{"compound": "Ba3Bi2Lu2O12Sr", "space_group": "#115", "method": "r²SCAN", "crystallographic density D_x [g/cc]": 7.88, "formation energy with respect to competing phases [meV atom⁻¹]": 22, "cohesive energy of the solid [eV/atom]": 5.41}
{"compound": "hexagonal lanthana", "system": "-3% biaxial strain in the (0001) plane, other dimensions held", "method": "PBE+D3(BJ)", "electron effective mass m* [m_0]": 1.29}